First-principles data

Calculations on LuWO$_4$ (P2/c) (under an applied pressure of 5 GPa) with PBEsol (remark: without LO-TO splitting) yield a maximum zone-center phonon frequency (no LO-TO splitting) of 845 cm⁻¹.
Calculations on holes in Cs2Al2O(PO4)2 (P-1) with HSE06 + spin-orbit coupling (remark: The holes are so heavy that they may hop rather than move in bands, which the calculation assumes) yield a highest power factor normalised by the relaxation time at 300 K of 5.6 ×10¹⁰ W/(m K² s), a highest power factor normalised by the relaxation time at 600 K of 6.3 ×10¹⁰ W/(m K² s) and a highest power factor normalised by the relaxation time at 900 K of 5.9 ×10¹⁰ W/(m K² s).
With r2SCAN+rVV10, we obtain for MgZnSnO4 (P4122) a ΔE$_f$ of -2.2 eV atom⁻¹.
Calculations on CaAu$_4$Al$_8$Si (I4/mmm) with r2SCAN yield a Ca-3d N(E$_F$) per eV per Ca atom of 0.21, an Au-5d N(E$_F$) per eV per Au atom of 0.039, an Al-3p N(E$_F$) per eV per Al atom of 0.23 and a Si-3p N(E$_F$) per eV per Si atom of 0.19.
With r2SCAN, we obtain for Mn$_4$GeAs$_3$ (Pmm2) a ρλ along the worst axis of 16.1 ×10⁻¹⁶ Ω m² and a current spin polarization of 45 %.
Calculations on the complex formed by an oxygen interstitial and a monovacancy ($\mathrm{O_{i}}$–$\mathrm{V_{Si}}$) in elemental silicon (Si) with HSE06 yield a binding energy (($\mathrm{V_{Si}}$–$\mathrm{O_{i}}$)$^{•}$ formed from $\mathrm{V_{Si}}^{•}$ + $\mathrm{O_{i}}^{×}$, energy cost of separating the pair) of 1.84 eV, a binding energy (($\mathrm{V_{Si}}$–$\mathrm{O_{i}}$)$^{×}$ formed from $\mathrm{V_{Si}}^{×}$ + $\mathrm{O_{i}}^{×}$, energy cost of separating the pair) of 1.91 eV and a binding energy (($\mathrm{V_{Si}}$–$\mathrm{O_{i}}$)′ formed from $\mathrm{V_{Si}}$′ + $\mathrm{O_{i}}^{×}$, energy cost of separating the pair) of 1.75 eV.
Calculations on TlPdUSe$_3$ (Cmcm) with r2SCAN+rVV10 yield a maximum sphere-projected spin moment of 1.68 Bohr magnetons.
Calculations on La2Ga2Sn (P4/mbm) with r2SCAN yield a reflectance at 450 nm of 55 %, a reflectance at 550 nm of 57 %, a reflectance at 633 nm of 59 % and a reflectance at 650 nm of 58 %.
Calculations on a cubic ScNiSb(110)/orthorhombic SrN$_6$(011) junction with r2SCAN+rVV10 with HSE06 band edges yield a valence band offset (ScNiSb relative to SrN$_6$) of 3.78 eV and a conduction band offset (ScNiSb relative to SrN$_6$) of -0.77 eV.
Calculations on V2Ru2CoNiPt2 (Pmmm) (2 + 2 superlattice) with LDA yield a DOS within ~0.4 eV of E$_F$ of 0.929 states/eV per atom.
With r2SCAN+rVV10, we obtain for CsLiCl$_2$ (C2/c) a frequency-pressure slope of the highest phonon mode of 25.7 cm-1/GPa, a −d ln ω$_{max}$/d ln V of 1.02, a lowest Grüneisen parameter among modes from 50 cm-1 upward of 0.5 and a B of 17 GPa.
Calculations on In$_3$CrF$_6$ (Fm$\bar{3}$m) with r2SCAN+U yield a maximum sphere-projected spin moment of 2.43 Bohr magnetons.